First-principles data

- Hf2Ni2InSb in I-42d: DFT (r2SCAN) maximum longitudinal piezoelectric coefficient e33* 0.08 C/m2, effective d33 along the optimum direction 0.5 pC/N, highest piezoelectric d constant for shear deformation 0.9 pC/N, hydrostatic d coefficient magnitude 0.0 pC/N, maximum g33 over all directions 2.3 mV m/N, largest squared electromechanical coupling coefficient for thickness vibration 0.0 %